Within HSE, a C dopant on a P site (C_P) in AgIn2PSe2 [No. 119] is found to have a transition level above valence band (0/-1) of 0.06 eV and a transition level below conduction band (0/-1) of 0.79 eV. Within DD-RSH-CAM, Cu on Zn's site in ZnCN2 [I-42d] (remark: further charges may be stable) is found to have a transition level above valence band (+1/0) of 0.80 eV, a transition level below conduction band (+1/0) of 5.50 eV, a transition level above valence band (0/-1) of 4.25 eV and a transition level below conduction band (0/-1) of 2.05 eV. Within HSE, N on O's site in Sr2ZrO4 [Pbam] (site 4g at 0.21 0.05 0) is found to have a transition level above valence band (+3/+2) of 0.96 eV, a transition level below conduction band (+3/+2) of 4.15 eV, a transition level above valence band (+2/0) of 1.66 eV, a transition level below conduction band (+2/0) of 3.46 eV, a transition level above valence band (0/-1) of 2.00 eV and a transition level below conduction band (0/-1) of 3.11 eV. Within r2SCAN with HSE06 band edges, a Eu dopant on a Ca site (Eu_Ca) in CaZnOS [No. 186] is found to have a transition level above valence band (+1/0) of 1.93 eV and a transition level below conduction band (+1/0) of 2.11 eV. Al on the vanadium site (Al_V) in AlV3O9 [No. 15] (atomic position 4e: 0, 0.49, 0.25) was studied in HSE, where its transition level above valence band (-1/-2) equals 2.65 eV and its transition level below conduction band (-1/-2) equals 1.24 eV. An O dopant on a P site (O_P) in Be2GeSiP4 [No. 82] was studied in r2SCAN with HSE06 band edges, where its transition level above valence band (+1/0) equals 0.57 eV, its transition level below conduction band (+1/0) equals 1.00 eV, its transition level above valence band (0/-1) equals 1.15 eV and its transition level below conduction band (0/-1) equals 0.43 eV. The Ca self-interstitial (Ca_i) in Ca4Nb2O9 [No. 14] was studied in r2SCAN with HSE06 band edges (remark: further charges may be stable), where its transition level above valence band (+2/+1) equals 4.14 eV. Within r2SCAN with HSE06 band edges, V on Mg's site in chalcopyrite MgSiP2 [I-42d] is found to have a transition level above valence band (+1/0) of 1.10 eV and a transition level below conduction band (+1/0) of 0.90 eV. Within HSE, the Pb self-interstitial (Pb_i) in Pb2Ti3O8 [No. 12] (remark: further charges may be stable) is found to have a transition level above valence band (+4/+2) of 0.68 eV, a transition level below conduction band (+4/+2) of 2.14 eV, a transition level above valence band (+2/+1) of 1.85 eV, a transition level below conduction band (+2/+1) of 0.97 eV, a transition level above valence band (+1/-1) of 2.27 eV and a transition level below conduction band (+1/-1) of 0.54 eV. Within r2SCAN with HSE06 band edges, an O vacancy (V_O) in triclinic CaSi2O5 (Wyckoff position 2i (0.07, 0.2, 0.39)) is found to have a transition level above valence band (+2/0) of 3.54 eV, a transition level below conduction band (+2/0) of 3.39 eV, a transition level above valence band (0/-1) of 6.36 eV, a transition level below conduction band (0/-1) of 0.58 eV, a transition level above valence band (-1/-2) of 6.64 eV and a transition level below conduction band (-1/-2) of 0.30 eV. A pair made of a Ti dopant on an In site and a Zn dopant on an In site (Ti_In–Zn_In) in bixbyite In2O3 was studied in r²SCAN (remark: the host may rearrange around Ti_In–Zn_In(+2)), where its transition level above valence band (+2/+1) equals -0.38 eV. Within r2SCAN with HSE06 band edges, a La vacancy (V_La) in BaLa2ZnS5 [No. 140] (remark: further charges may be stable) is found to have a transition level above valence band (+1/-3) of 0.82 eV and a transition level below conduction band (+1/-3) of 1.52 eV. N on O's site in RbBiCr4O14 [P21/c] (site 4e at 0.31 0.1 0.8) was studied in HSE (remark: further charges may be stable), where its transition level above valence band (0/-1) equals 2.16 eV and its transition level below conduction band (0/-1) equals 1.27 eV. Within r2SCAN with HSE06 band edges, a B vacancy (V_B) in Sr6CaHf(BO3)6 [No. 148] (remark: further charges may be stable) is found to have a transition level above valence band (-1/-3) of 3.08 eV and a transition level below conduction band (-1/-3) of 3.39 eV. Within DD-RSH-CAM, a F dopant on a Se site (F_Se) in MoSeS [No. 187] (remark: further charges may be stable) is found to have a transition level above valence band (+1/0) of 0.84 eV and a transition level below conduction band (+1/0) of 0.18 eV. Nb on Hf's site in amorphous HfAl2O5 (mean over sites) was studied in r²SCAN (remark: the same calculation in HSE06 failed its lab check; a learned potential made the glass), where its transition level above valence band (+1/0) equals 2.89 eV and its transition level above valence band (0/-1) equals 3.78 eV. Within DD-RSH-CAM, an O vacancy (V_O) in HfTiO4 [No. 2] (Wyckoff position 2i (0.29, 0.04, 0.38)) (remark: further charges may be stable) is found to have a transition level above valence band (+2/+1) of 3.82 eV, a transition level below conduction band (+2/+1) of 2.24 eV and a transition level above valence band (+1/0) of 4.64 eV. Within PBE0, a pair made of an Al vacancy and an interstitial H atom (V_Al–H_i) in theta-Al2O3 [No. 12] is found to have a transition level above valence band (+1/0) of 0.70 eV, a transition level above valence band (0/-1) of 1.42 eV and a transition level above valence band (-1/-2) of 2.31 eV. Within r2SCAN with HSE06 band edges, interstitial O in La2W2O9 [P-1] is found to have a transition level above valence band (0/-2) of 2.23 eV and a transition level below conduction band (0/-2) of 2.25 eV. Within DD-RSH-CAM, an O vacancy (V_O) in La4Si2O7S3 [No. 141] (Wyckoff position 16h (0, 0.03, 0.17)) (remark: further charges may be stable) is found to have a transition level above valence band (+2/0) of 2.48 eV and a transition level below conduction band (+2/0) of 1.95 eV. Within HSE, an Y vacancy (V_Y) in a-Y40O60 (at.%) (mean value for the sites sampled) (remark: this method failed its lab check; a learned potential made the glass) is found to have a transition level above valence band (-1/-2) of 1.97 eV, a transition level below conduction band (-1/-2) of 3.18 eV, a transition level above valence band (-2/-3) of 1.58 eV, a transition level below conduction band (-2/-3) of 3.58 eV, a transition level above valence band (-1/-3) of 1.78 eV and a transition level below conduction band (-1/-3) of 3.38 eV. A pair made of a P dopant on a Ge site and an interstitial O atom (P_Ge–O_i) in zinc-blende SiGe [No. 216] (chemically ordered alloy) was studied in HSE, where its transition level above valence band (+1/-1) equals 0.94 eV and its transition level below conduction band (+1/-1) equals 0.16 eV. Pb on Si's site in amorphous Si3N4 (mean over sites) was studied in HSE (remark: this method failed its lab check in oxides; a learned potential made the glass; the carrier often lies away from the defect), where its transition level above valence band (+1/0) equals 0.46 eV and its transition level below conduction band (+1/0) equals 3.75 eV. The Hf self-interstitial (Hf_i) in Hf3GeO8 [No. 215] was studied in r2SCAN with HSE06 band edges, where its transition level above valence band (-2/-3) equals 5.78 eV and its transition level below conduction band (-2/-3) equals 0.33 eV. Ni on Ga's site in Ga5As3S3 [Pmm2] (site 1a at 0 0 0) was studied in r2SCAN with HSE06 band edges, where its transition level above valence band (0/-1) equals 0.48 eV, its transition level below conduction band (0/-1) equals 1.23 eV, its transition level above valence band (-1/-2) equals 1.33 eV and its transition level below conduction band (-1/-2) equals 0.38 eV. A Ge vacancy (V_Ge) in ScGeSbO6 [No. 102] was studied in HSE (remark: further charges may be stable), where its transition level above valence band (+1/0) equals 0.61 eV, its transition level below conduction band (+1/0) equals 3.18 eV, its transition level above valence band (0/-4) equals 1.77 eV and its transition level below conduction band (0/-4) equals 2.02 eV. Within HSE, a Co dopant on a Mg site (Co_Mg) in MgCdTeSe [No. 160] is found to have a transition level above valence band (0/-1) of 1.69 eV and a transition level below conduction band (0/-1) of 0.14 eV. An Al vacancy (V_Al) in Ca2Al2Sn2O9 [No. 60] was studied in r2SCAN with HSE06 band edges (remark: further charges may be stable), where its transition level above valence band (+3/+2) equals 0.82 eV, its transition level below conduction band (+3/+2) equals 4.02 eV, its transition level above valence band (+2/+1) equals 1.41 eV, its transition level below conduction band (+2/+1) equals 3.43 eV, its transition level above valence band (+1/0) equals 1.78 eV and its transition level below conduction band (+1/0) equals 3.05 eV. Interstitial H in calcium ferrite-type MgAl2O4 [Pnma] was studied in DD-RSH-CAM, where its transition level above valence band (+1/-1) equals 5.94 eV and its transition level below conduction band (+1/-1) equals 3.13 eV. A Ge vacancy (V_Ge) in K2GeSe3 [No. 2] was studied in HSE (remark: further charges may be stable), where its transition level above valence band (+2/0) equals 0.70 eV, its transition level below conduction band (+2/0) equals 1.96 eV, its transition level above valence band (0/-2) equals 2.24 eV and its transition level below conduction band (0/-2) equals 0.42 eV. Within r2SCAN with HSE06 band edges, O vacancy in La2ZnPdO6 [P21/c] (site 4e at 0.34 0.21 0.05) is found to have a transition level above valence band (+1/0) of 1.66 eV and a transition level below conduction band (+1/0) of 1.28 eV. An As dopant on a N site (As_N) in wurtzite GaN was studied in HSE, where its transition level above valence band (+1/0) equals 0.40 eV and its transition level below conduction band (+1/0) equals 2.79 eV. Experimentally, GaN (P63mc) has a defect level above the valence band of 0.6 eV (for As, donor-like state, approximate value).